Simulation summary

- CoTa4P in No. 97: DFT (r2SCAN) bulk modulus 246 GPa
- Zr2TlAsSe2 in No. 164: r2SCAN+rVV10 bulk modulus 68 GPa
- Sr2ZnB2O6 in No. 12: DFT (r2SCAN) bulk modulus 108 GPa
- GaZn2AgS4 in No. 31: r2SCAN+rVV10 bulk modulus 77 GPa
- silver difluoride (AgF2) in No. 64: DFT (r2SCAN) bulk modulus 53 GPa
- Sc3SiN2 in P63/mmc: DFT-PBEsol bulk modulus 154 GPa
- Co2MgB2 in No. 139: hybrid DFT (HSE06) bulk modulus 184 GPa
- Al5As3S3 in No. 4: r2SCAN+rVV10 bulk modulus 53 GPa
- AuFe4Ti in No. 216: DFT-PBEsol (remark: doubtful) bulk modulus 197 GPa
- In2PtSr in No. 63: DFT (r2SCAN) bulk modulus 60 GPa
- ordered Cd0.25Zn0.75Se0.25Te0.75 in No. 38: PET-OMat-S+D3(BJ) (machine-learned potential) bulk modulus 49 GPa
- Lu2Te3 in Fddd: r2SCAN+rVV10 bulk modulus 39 GPa
- Ag2Li3 in No. 123: DFT (r2SCAN) bulk modulus 29 GPa
- SnHfCu2 in No. 225: DFT (r2SCAN) bulk modulus 132 GPa
- InBa2Se4 in No. 11: r2SCAN+rVV10 bulk modulus 36 GPa
- AuAgPt2Mg4 in No. 166: DFT (r2SCAN) bulk modulus 106 GPa
- GaW2C in No. 160: hybrid DFT (HSE06) bulk modulus 230 GPa
- Nb2Se in No. 129: r2SCAN+rVV10 bulk modulus 83 GPa
- Ga2Zn2Sr3 in No. 12: DFT (r2SCAN) bulk modulus 33 GPa
- Al3Cu2IrHf3 in No. 189: DFT (r2SCAN) bulk modulus 153 GPa
- Hf2Ta2AlC3 in P63/mmc: DFT (r2SCAN) bulk modulus 219 GPa
- Pt2ZrY in No. 38: DFT (r2SCAN) bulk modulus 140 GPa
- Ni8AuRhV2 in No. 115: MACE-MPA-0 (machine-learned potential) bulk modulus 221 GPa
- manganese ditelluride (MnTe2) in No. 58: DFT (r2SCAN) bulk modulus 39 GPa; vs experiment: bulk modulus = 36 GPa (marcasite)